Ni<sub>2</sub>Ta<sub>4</sub>S<sub>7</sub>O<sub>5</sub> (Amm2, no. 38)
functional: r2SCAN meta-GGA
average bond length from S to its 3 closest atoms: 2.390 Å

WAlS<sub>4</sub> (P2<sub>1</sub>/c, no. 14)
functional: GGA-PBEsol
average bond length from S to its 3 closest atoms: 2.386 Å

Sn<sub>2</sub>S<sub>3</sub> (C2/m, no. 12)
functional: r²SCAN+rVV10
average bond length from S to its 3 closest atoms: 2.578 Å